Calculated properties

Cs4Br3I (Cmmm) | r2SCAN+D3(BJ)-ATM | average electronic part of the relative permittivity 2.496 | long-wavelength index of refraction (isotropic average) 1.580
ScZrO (scandium zirconium oxide) (P4/nmm) | SevenNet-0 (machine-learned potential) | ΔHf -1.96 eV/atom
beta-PtO2, uniaxial strain ∥ [001]: -4.5% | SG4 (remark: without LO-TO splitting) | highest-frequency Γ mode without LO–TO splitting 707 cm⁻¹ [lab value: unstrained PtO2 (α, P-3m1): highest zone-centre phonon 560 cm⁻¹ (Eg, highest of Raman-active modes only, Raman scattering)]
CaBi(BO3)2 (R-3), at 300 K | DFT (r2SCAN) | ω at 50% κph accumulation 60 cm⁻¹ | ω at 90% κph accumulation 183 cm⁻¹
Ga8N3P3Sb2 (Pm), neutral nitrogen self-interstitial, 32 atoms per supercell | DFT (PBEsol) | electronic DOS in a window of about ±0.4 eV centered on the Fermi energy 0.137 states/eV per atom
Nb-V-W compound Nb3V2W2 (C2/m) | DFT (r2SCAN) | 4d-projected electron count per Nb site in the occupied bands 4.3 | occupied Nb 4d band centre relative to EF -1.91 eV | 3d-projected electron count per V site in the occupied bands 3.9 | occupied V 3d band centre relative to EF -1.28 eV | 5d-projected electron count per W site in the occupied bands 5.0 | occupied W 5d band centre relative to EF -2.20 eV
Hf3Ti4TaN8 (hafnium titanium tantalum nitride) (R-3m) | DFT (r2SCAN) | R(450 nm) 56 % | R(550 nm) 80 % | R(633 nm) 87 % | R(650 nm) 88 %
Sc2Rh5SiB2 (P4/mbm), holes | HSE06+SOC | Seebeck coefficient at 900 K and a carrier concentration of 1e+18 cm⁻³ -25 μV/K | Seebeck coefficient at 900 K and a carrier concentration of 1e+19 cm⁻³ -25 μV/K | Seebeck coefficient at 900 K and a carrier concentration of 1e+20 cm⁻³ -26 μV/K | Seebeck coefficient at 900 K and a carrier concentration of 1e+21 cm⁻³ -32 μV/K
AgAu5Sb6 (C2/m) | DFT (r2SCAN) | 4d-projected electron count per Ag site in the occupied bands 9.8 | occupied Ag 4d band centre relative to EF -4.92 eV | 5d-projected electron count per Au site in the occupied bands 9.6 | occupied Au 5d band centre relative to EF -4.92 eV | 5s-projected electron count per Sb site in the occupied bands 1.9 | occupied Sb 5s band centre relative to EF -9.30 eV
Al4SbAs3 (P-43m), missing aluminum atom | r2SCAN+rVV10 with HSE06 band edges (remark: further charges may be stable) | (3+/+) defect level above the top of the valence band 0.41 eV | (3+/+) defect level below the bottom of the conduction band 0.95 eV | (+/-) defect level above the top of the valence band 0.48 eV | (+/-) defect level below the bottom of the conduction band 0.87 eV | (-/2-) defect level above the top of the valence band 0.98 eV | (-/2-) defect level below the bottom of the conduction band 0.38 eV
SnTiSSe3 (P3m1) | rVV10 | elastic constant C33 36.71 GPa | elastic constant C44 9.11 GPa | VRH Poisson's ratio 0.272
amorphous In40O60, sulfur incorporated on the oxygen site, site average, Fermi energy at the valence band edge, μ from orthorhombic solid S8 and O2 molecules | DFT (r2SCAN) (remark: the same calculation in HSE06 failed its lab check; a learned potential made the glass) | E_f (q = +2) 0.93 eV | E_f (q = +1) 2.44 eV | E_f (q = 0) 2.85 eV